PBEsol+DMFT predicts that trigonal MoSe3TeV (P3m1, #156) has an electronic heat capacity coefficient γ of 17.514 mJ/(mol K²). r2SCAN+rVV10 gives monoclinic As4Au4Ba3 (C2/m, #12) an energy above hull of 57 meV/atom, a cohesive energy of 3.94 eV/atom, a states at Fermi level of 0.15 per eV per atom, an unenhanced Sommerfeld coefficient of 4.0 mJ/(mol K²), a density of 8.94 g/cm³ and a formation energy with spin-orbit coupling of -0.835 eV/atom. PET-OMAD-S (machine-learned potential) predicts that CsCl-type HgLu (Pm-3m, #221) has a mean linear thermal expansion coefficient at 300 K of 17.15 10⁻⁶/K, a mean Grüneisen parameter at 300 K of 2.189, a heat capacity at constant pressure at 300 K of 51.04 J/(mol K) and an entropy at 298.15 K of 107.60 J/(mol K). r²SCAN predicts that monoclinic AlCrPa (C2/m, #12) has an energy above hull of 106 meV/atom, a cohesive energy of 4.57 eV/atom, a states at Fermi level of 0.84 per eV per atom, an unenhanced Sommerfeld coefficient of 5.94 mJ/(mol K²), a density of 9.24 g/cm³ and a formation energy with spin-orbit coupling of -0.085 eV/atom. PBEsol+DMFT predicts that rhombohedral Au2NiO4Rh (R-3m, #166) (1/1 SL) (remark: doubtful: the k-mesh, or the interpolation on it, may be too coarse) has an electronic heat capacity coefficient γ of 27.648 mJ/(mol K²). PBEsol+DMFT predicts that monoclinic CoTeY3(010) surface (P21/m, #11) (3.9 Å thick film) has an electronic heat capacity coefficient γ of 12.920 mJ/(mol K²). PET-OMAD-S (machine-learned potential) predicts that Ga2AsSb (Pmm2) has a lowest optical phonon at the zone centre (negative if imaginary) of 43.47 cm⁻¹, a mean linear thermal expansion coefficient at 300 K of 6.462 10⁻⁶/K, a mean Grüneisen parameter at 300 K of 0.687, a heat capacity at constant pressure at 300 K of 94.80 J/(mol K) and an entropy at 298.15 K of 147.92 J/(mol K). r²SCAN predicts that rhombohedral AgAu8Zn6 (R-3, #148) has an energy above hull of 52 meV/atom, a cohesive energy of 2.76 eV/atom, a states at Fermi level of 0.27 per eV per atom, an unenhanced Sommerfeld coefficient of 9.6 mJ/(mol K²), a density of 13.32 g/cm³ and a formation energy with spin-orbit coupling of -0.155 eV/atom.